{"compound": "Hf2ZrPdCu2Al3", "space_group": "Amm2", "method": "r2SCAN", "density of states at the Fermi level [per eV per atom]": 0.39}
{"compound": "HfNbAl", "space_group": "Imma", "method": "r2SCAN", "density of states at the Fermi level [per eV per atom]": 0.89}